Q: What does SevenNet-0 (machine-learned potential) give for tetragonal Sr2HfSnO6 (strontium hafnium tin oxide) [I4/m]?
A: The unit cell volume (Z = 2) is 276.8 Å³.

Q: What does MACE-MPA-0 (machine-learned potential) give for MgCdZn5O7 [R3m]?
A: The cell volume V (hexagonal axes, 42 atoms) is 545.2 Å³.

Task: estimate the r2SCAN meta-GGA result for tetragonal Na14Bi5 intermetallic [I4/m].
Answer: unit-cell volume (38 atoms) 1086 Å³

Task: estimate the r2SCAN meta-GGA result for tetragonal YZrInGa intermetallic [P4mm].
Answer: unit cell volume (4 atoms) 88.37 Å³

Q: What does r2SCANh give for monoclinic CsH2PO4 [P2_1/m]?
A: The unit cell volume is 231.4 Å³ and the number of formula units Z is 2.

Task: estimate the DFT (PBEsol) result for half-Heusler NbFeSb.
Answer: cell volume V 204.1 Å³ and number of formula units Z 4

Task: estimate the revPBE+D3 result for hcp Co.
Answer: volume of the unit cell (2 atoms) 20.90 Å³

Q: What does HSE06 hybrid DFT give for monoclinic In2 O1 S5 Si2 [Cm]?
A: The volume of the unit cell (20 atoms) is 407.0 Å³.

Q: What does PET-OMat-S (machine-learned potential) give for monoclinic HgIn2PbBr4 (mercury indium lead bromide) [C2/m]?
A: The cell volume (Z = 2) is 574.2 Å³.

Q: What does r2SCAN meta-GGA give for orthorhombic MgCdZn2O4 (magnesium cadmium zinc oxide) [Pmm2]?
A: The unit cell volume is 102.1 Å³ and the number of formula units Z is 1.

Task: estimate the r2SCAN meta-GGA result for orthorhombic Sc2Zn5Cd intermetallic [Amm2].
Answer: unit cell volume 273.4 Å³ and number of formula units Z 2

Q: What does DFT (PBEsol) give for YFe3Ni2 [P6/mmm]?
A: The unit cell volume is 81.15 Å³ and the number of atoms in the cell is 6.

Task: estimate the r2SCAN+U result for orthorhombic NiMnF4 (nickel manganese fluoride) [Pmc2_1].
Answer: cell volume (Z = 2) 150.7 Å³

Q: What does r2SCAN meta-GGA give for Pb2In3GaO8 [R-3m]?
A: The cell volume (hexagonal axes, 42 atoms) is 609.0 Å³.

Q: What does r2SCAN+U give for monoclinic Tl2CoF4 (thallium cobalt fluoride) [C2/m]?
A: The conventional cell volume (Z = 2) is 234.6 Å³ and the volume per atom is 16.76 Å³.

Task: estimate the DFT (PBE) result for tetragonal SnBi2Te4 (tin bismuth telluride) [I-4m2].
Answer: cell volume (Z = 2) 505.6 Å³

Q: What does r2SCAN+rVV10 give for triclinic C16H14IN3Te2 [P1] (remark: doubtful: the cell isn't fully relaxed)?
A: The unit-cell volume is 442.4 Å³ and the number of formula units Z is 1.

Task: estimate the r2SCAN meta-GGA result for BaNiCuP2 [I-4m2].
Answer: cell volume (Z = 2) 188.0 Å³

Q: What does DFT (PBEsol) give for BiSb7O12 [P1]?
A: The unit cell volume is 316.6 Å³ and the number of atoms in the cell is 20.

Q: What does r2SCAN meta-GGA give for tetragonal HfRu2Cu intermetallic [P4/mmm]?
A: The volume of the unit cell is 58.27 Å³ and the number of formula units Z is 1.

Q: What does r2SCAN meta-GGA give for NaEr4Ge4 [Pnma]?
A: The conventional cell volume (Z = 4) is 808.2 Å³.

Q: What does r2SCAN+rVV10 give for LiVO3 [Cmce]?
A: The unit cell volume is 532.4 Å³ and the number of atoms in the cell is 40.

Task: estimate the Stillinger-Weber (force field) result for trigonal CdSe (cadmium selenide) [P3_121].
Answer: conventional cell volume (6 atoms) 160.0 Å³ and volume per atom 26.66 Å³

Q: What does rVV10 give for rhombohedral V2AlC (vanadium aluminum carbide) [R-3m]?
A: The conventional cell volume (hexagonal axes) is 148.4 Å³ and the number of formula units Z is 3.